First-principles data

Task: estimate the LDA result for monoclinic Ca₂SnSeS₂ (space group #5).
Answer: mixing energy relative to Ca₂SnS₃ and Ca₂SnSe₃ in the Immm structure 7.688 meV/atom

Task: estimate the r²SCAN result for monoclinic LaSiF₇ (space group #14).
Answer: La-site V_zz 12.7 ×10²¹ V/m², η_Q(La) 0.71, magnitude of e²qQ/h at the La site 63.1 MHz, max. NQR freq. (La) 12.8 MHz, Si-site V_zz -0.24 ×10²¹ V/m² and η_Q(Si) 0.30